Simulation summary

1. BaCeCuSe3 in Cmcm: r²SCAN+rVV10 E_above_hull 0.0 meV atom⁻¹, cohesive energy per atom 4.97 eV atom⁻¹, crystal density 5.91 g cm⁻³